Computed values

At the r2SCAN+rVV10 level, triclinic C$_{14}$H$_{40}$N$_{12}$O$_{12}$Pt$_2$ (space group P$\bar{1}$, #2) shows a number of electrons in occupied 2p states per N atom of 3.2, a VBM-referenced center of mass of the occupied N 2p partial DOS of -6.36 eV, a number of electrons in occupied 1s states per H atom of 0.6 and a VBM-referenced center of mass of the occupied H 1s partial DOS of -5.66 eV.

According to r2SCAN, monoclinic TeOF$_2$ (space group P2$_1$, #4) has a number of electrons in occupied 5s states per Te atom of 1.5, a VBM-referenced center of mass of the occupied Te 5s partial DOS of -7.42 eV, a number of electrons in occupied 5p states per Te atom of 1.6, a VBM-referenced center of mass of the occupied Te 5p partial DOS of -4.12 eV, a number of electrons in occupied 2p states per O atom of 5.0 and a VBM-referenced center of mass of the occupied O 2p partial DOS of -2.55 eV.

According to r2SCAN, cubic Sr(NO$_3$)$_2$ (strontium nitrate) (space group Pa$\bar{3}$, #205) has a number of electrons in occupied 2p states per N atom of 1.8, a VBM-referenced center of mass of the occupied N 2p partial DOS of -7.35 eV, a number of electrons in occupied 2p states per O atom of 4.5 and a VBM-referenced center of mass of the occupied O 2p partial DOS of -2.79 eV.

At the r2SCAN level, tetragonal Zn$_4$Au$_3$Rh (space group P4/mmm, #123) shows a number of electrons in occupied 4d states per Rh atom of 8.8, a centre of gravity of the occupied Rh 4d states with respect to the Fermi energy of -2.30 eV, a number of electrons in occupied 5d states per Au atom of 9.8, a centre of gravity of the occupied Au 5d states with respect to the Fermi energy of -5.14 eV, a number of electrons in occupied 3d states per Zn atom of 10 and a centre of gravity of the occupied Zn 3d states with respect to the Fermi energy of -7.67 eV.

At the r2SCAN+rVV10 level, monoclinic C$_8$H$_5$ClN$_2$O$_2$ (space group P2$_1$/c, #14) shows a number of electrons in occupied 2p states per C atom of 2.5, a VBM-referenced center of mass of the occupied C 2p partial DOS of -5.24 eV, a number of electrons in occupied 1s states per H atom of 0.6, a VBM-referenced center of mass of the occupied H 1s partial DOS of -6.68 eV, a number of electrons in occupied 2p states per O atom of 4.5 and a VBM-referenced center of mass of the occupied O 2p partial DOS of -4.57 eV.

According to r2SCAN+rVV10, orthorhombic La$_6$GeP$_4$ (space group Cmcm, #63) has a number of electrons in occupied 5d states per La atom of 2.0, a number of electrons in occupied 4f states per La atom of 0.1, a centre of gravity of the occupied La 4f states with respect to the Fermi energy of -1.86 eV, a number of electrons in occupied 4s states per Ge atom of 1.4, a centre of gravity of the occupied Ge 4s states with respect to the Fermi energy of -7.51 eV and a number of electrons in occupied 4p states per Ge atom of 3.1.

At the r2SCAN level, rhombohedral In$_2$Zn$_{15}$Sr$_2$ (space group R$\bar{3}$m, #166) shows a number of electrons in occupied 3d states per Zn atom of 10, a centre of gravity of the occupied Zn 3d states with respect to the Fermi energy of -7.71 eV, a number of electrons in occupied 5s states per In atom of 1.5, a centre of gravity of the occupied In 5s states with respect to the Fermi energy of -6.11 eV, a number of electrons in occupied 5p states per In atom of 3.3 and a centre of gravity of the occupied In 5p states with respect to the Fermi energy of -3.66 eV.

At the r2SCAN level, monoclinic NpMn$_2$Li$_3$Se$_6$ (space group C2/m, #12) shows a number of electrons in occupied 3d states per Mn atom of 5.3, a centre of gravity of the occupied Mn 3d states with respect to the Fermi energy of -3.30 eV, a number of electrons in occupied 6d states per Np atom of 2.4, a number of electrons in occupied 5f states per Np atom of 4.0, a centre of gravity of the occupied Np 5f states with respect to the Fermi energy of -1.18 eV and a number of electrons in occupied 4p states per Se atom of 4.8.

According to r2SCAN+U, CuCr4O12 (space group C2) has a number of electrons in occupied 3d states per Cu atom of 9.2, a centre of gravity of the occupied Cu 3d states with respect to the Fermi energy of -3.71 eV, a number of electrons in occupied 3d states per Cr atom of 3.9, a centre of gravity of the occupied Cr 3d states with respect to the Fermi energy of -5.06 eV, a number of electrons in occupied 2p states per O atom of 4.6 and a centre of gravity of the occupied O 2p states with respect to the Fermi energy of -3.98 eV.

According to r2SCAN, CsAgTcF6 (space group P-31c) has a number of electrons in occupied 5p states per Cs atom of 6.0, a VBM-referenced center of mass of the occupied Cs 5p partial DOS of -6.48 eV, a number of electrons in occupied 4d states per Ag atom of 10, a VBM-referenced center of mass of the occupied Ag 4d partial DOS of -0.88 eV, a number of electrons in occupied 4d states per Tc atom of 4.5 and a VBM-referenced center of mass of the occupied Tc 4d partial DOS of -3.26 eV.

According to r2SCAN, monoclinic K$_2$MoO$_9$P$_2$ (space group C2/c, #15) has a number of electrons in occupied 2p states per O atom of 4.9 and a VBM-referenced center of mass of the occupied O 2p partial DOS of -2.43 eV.

According to r2SCAN, tetragonal TiZr$_4$ScSi$_4$ (space group P4/m, #83) has a number of electrons in occupied 3p states per Si atom of 3.0 and a centre of gravity of the occupied Si 3p states with respect to the Fermi energy of -3.01 eV.

At the r2SCAN+rVV10 level, tetragonal Bi$_2$AuY (space group I4/mmm, #139) shows a number of electrons in occupied 4d states per Y atom of 2.1, a centre of gravity of the occupied Y 4d states with respect to the Fermi energy of -2.70 eV, a number of electrons in occupied 5d states per Au atom of 9.7, a centre of gravity of the occupied Au 5d states with respect to the Fermi energy of -4.86 eV, a number of electrons in occupied 6s states per Bi atom of 1.8 and a centre of gravity of the occupied Bi 6s states with respect to the Fermi energy of -11.11 eV.

According to r2SCAN+rVV10, monoclinic C$_{14}$H$_{12}$Cl$_2$N$_2$ (space group P2$_1$/c, #14) has a number of electrons in occupied 3p states per Cl atom of 5.1 and a VBM-referenced center of mass of the occupied Cl 3p partial DOS of -3.29 eV.

According to r2SCAN, Rb2Sr(SeO3)2 (space group R-3m) has a number of electrons in occupied 4p states per Rb atom of 6.0, a VBM-referenced center of mass of the occupied Rb 4p partial DOS of -9.23 eV, a number of electrons in occupied 4p states per Se atom of 2.2, a VBM-referenced center of mass of the occupied Se 4p partial DOS of -4.63 eV, a number of electrons in occupied 2p states per O atom of 5.0 and a VBM-referenced center of mass of the occupied O 2p partial DOS of -2.24 eV.

At the r2SCAN level, triclinic RaSrBiCmO$_6$ (space group P$\bar{1}$, #2) shows a number of electrons in occupied 6s states per Bi atom of 1.0, a VBM-referenced center of mass of the occupied Bi 6s partial DOS of -9.33 eV, a number of electrons in occupied 6p states per Bi atom of 1.2, a VBM-referenced center of mass of the occupied Bi 6p partial DOS of -4.70 eV, a number of electrons in occupied 6d states per curium atom of 1.4 and a mean energy of filled Cm 6d states referenced to the top of the valence band of -3.31 eV.

At the r2SCAN+rVV10 level, ZrSiTe (space group P4/nmm) shows a number of electrons in occupied 4d states per Zr atom of 3.1, a centre of gravity of the occupied Zr 4d states with respect to the Fermi energy of -2.65 eV, a number of electrons in occupied 3p states per Si atom of 2.8, a number of electrons in occupied 5s states per Te atom of 1.7, a centre of gravity of the occupied Te 5s states with respect to the Fermi energy of -11.49 eV and a number of electrons in occupied 5p states per Te atom of 4.3.

At the r2SCAN level, Pd8AgAl2 (space group Immm) shows a number of electrons in occupied 4d states per Pd atom of 9.4, a centre of gravity of the occupied Pd 4d states with respect to the Fermi energy of -2.56 eV, a number of electrons in occupied 4d states per Ag atom of 9.8, a centre of gravity of the occupied Ag 4d states with respect to the Fermi energy of -4.45 eV, a number of electrons in occupied 3p states per Al atom of 1.9 and a centre of gravity of the occupied Al 3p states with respect to the Fermi energy of -3.75 eV.

According to r2SCAN, orthorhombic Au$_4$Ca$_3$Sr$_3$ (space group Amm2, #38) has a number of electrons in occupied 5d states per Au atom of 9.9 and a centre of gravity of the occupied Au 5d states with respect to the Fermi energy of -4.73 eV.

According to r2SCAN+rVV10, monoclinic GeOF$_2$ (space group C2/m, #12) has a number of electrons in occupied 4s states per Ge atom of 0.5, a VBM-referenced center of mass of the occupied Ge 4s partial DOS of -6.61 eV, a number of electrons in occupied 4p states per Ge atom of 0.8, a VBM-referenced center of mass of the occupied Ge 4p partial DOS of -3.57 eV, a number of electrons in occupied 2p states per O atom of 4.9 and a VBM-referenced center of mass of the occupied O 2p partial DOS of -1.66 eV.

At the r2SCAN level, SrRu2Ga2B (space group P4/mmm) shows a number of electrons in occupied 4d states per Ru atom of 7.4, a centre of gravity of the occupied Ru 4d states with respect to the Fermi energy of -2.49 eV, a number of electrons in occupied 4s states per Ga atom of 1.2, a centre of gravity of the occupied Ga 4s states with respect to the Fermi energy of -6.61 eV, a number of electrons in occupied 4p states per Ga atom of 2.2 and a centre of gravity of the occupied Ga 4p states with respect to the Fermi energy of -2.69 eV.

According to r2SCAN, tetragonal GaAgMg$_2$ (space group P4/mmm, #123) has a number of electrons in occupied 4d states per Ag atom of 9.9, a centre of gravity of the occupied Ag 4d states with respect to the Fermi energy of -5.51 eV, a number of electrons in occupied 4s states per Ga atom of 1.6, a centre of gravity of the occupied Ga 4s states with respect to the Fermi energy of -6.10 eV, a number of electrons in occupied 4p states per Ga atom of 3.0 and a centre of gravity of the occupied Ga 4p states with respect to the Fermi energy of -2.96 eV.

At the r2SCAN+rVV10 level, tetragonal SnBa$_4$Te$_5$ (space group I4, #79) shows a number of electrons in occupied 5p states per Ba atom of 6.0, a VBM-referenced center of mass of the occupied Ba 5p partial DOS of -12.68 eV, a number of electrons in occupied 5s states per Sn atom of 1.9, a VBM-referenced center of mass of the occupied Sn 5s partial DOS of -5.26 eV, a number of electrons in occupied 5p states per Sn atom of 1.9 and a number of electrons in occupied 5s states per Te atom of 1.8.

At the r2SCAN level, monoclinic silicon pyrophosphate shows a number of electrons in occupied 3p states per Si atom of 1.0, a VBM-referenced center of mass of the occupied Si 3p partial DOS of -7.13 eV, a number of electrons in occupied 3p states per P atom of 1.1, a VBM-referenced center of mass of the occupied P 3p partial DOS of -5.99 eV, a number of electrons in occupied 2p states per O atom of 5.1 and a VBM-referenced center of mass of the occupied O 2p partial DOS of -3.24 eV.